Computed values

Dy3CoAlS7 in P63, no. 173 | r²SCAN | conventional cell volume: 486.7 Å³ | number of atoms in the cell: 24
TiCoNi6 in P4/mmm | r²SCAN | cell volume V (Z = 1): 88.48 Å³
MnPd2F6 in P42/mnm, no. 136 | r2SCAN+U | unit cell volume: 247.3 Å³ | number of formula units Z: 2 | volume per atom: 13.74 Å³
VCr in Imma, no. 74 | GGA-PBEsol | unit cell volume: 95.47 Å³ | number of formula units Z: 4
Ti2MoRh in P4/mmm, no. 123 | r²SCAN | conventional cell volume (4 atoms): 60.64 Å³
ZnHgS2 in I-42d, no. 122 | Stillinger-Weber (force field) | volume of the unit cell: 357.4 Å³ | number of formula units Z: 4
Hf3GeO8 in I-42m, no. 121 | r2SCAN+rVV10 | unit cell volume (24 atoms): 257.3 Å³
Mg3Sb2 (magnesium antimonide) in P-3m1, no. 164 | GGA-PBEsol | unit-cell volume: 128.8 Å³ | number of atoms in the cell: 5 | volume per atom: 25.75 Å³
indium beta-alumina (InAl11O17) | GGA-PBEsol | cell volume V: 623.9 Å³ | number of formula units Z: 2
Au (gold) | PET-OMAD-S (machine-learned potential) | unit-cell volume: 67.75 Å³ | number of atoms in the cell: 4
Ba4Ni3O9 in P321, no. 150 | r2SCAN+U | conventional cell volume: 681.6 Å³ | number of atoms in the cell: 48
Pd2NiGa in P4/mmm | DFT-LDA | conventional cell volume (Z = 1): 51.65 Å³
CuNi2O4 in Fd-3m, no. 227 | PBE+U | unit cell volume (56 atoms): 568.4 Å³
Sr2RhAg in P4/mmm, no. 123 | DFT-LDA | volume of the unit cell: 95.90 Å³ | number of atoms in the cell: 4
NbW2Mo9 in Immm | PET-OMAD-S (machine-learned potential) | cell volume V: 373.3 Å³ | number of atoms in the cell: 24 | volume per atom: 15.55 Å³
Sb2Ge3O9 in P63/m, no. 176 | rev-vdW-DF2 | unit-cell volume (28 atoms): 420.7 Å³
ZrTi3N4 in Cmmm | r2SCAN+rVV10 | unit cell volume: 161.8 Å³ | number of atoms in the cell: 16
Sc2RuPd in Fm-3m, no. 225 | HSE | unit-cell volume (16 atoms): 270.7 Å³ | volume per atom: 16.92 Å³
GeTe2 (germanium ditelluride) in Pa-3, no. 205 | GGA-PBEsol | volume of the conventional unit cell: 352.8 Å³ | number of atoms in the cell: 12
Ra2PbF6 in Imm2, no. 44 | HSE | conventional cell volume (Z = 2): 369.5 Å³ | volume per atom: 20.53 Å³
BaLa2ZnSe5 in I4/mcm | GGA-PBEsol | unit-cell volume (Z = 4): 944.6 Å³ | volume per atom: 26.24 Å³
Ta7Ni16Be6 in Fm-3m, no. 225 | r²SCAN | conventional cell volume: 1341 Å³ | number of atoms in the cell: 116 | volume per atom: 11.56 Å³
BiAsTeS2 in R3m, no. 160 | r2SCAN+rVV10 | volume of the unit cell (hexagonal axes, Z = 3): 385.1 Å³
TaCo3Zn2 in Cmmm, no. 65 | r²SCAN | volume of the unit cell (Z = 4): 301.0 Å³